crystal; symmetry; method; volume of the unit cell (80 atoms) [Å³]
Lu3GaO6; Ia-3; r2SCAN+U; 1030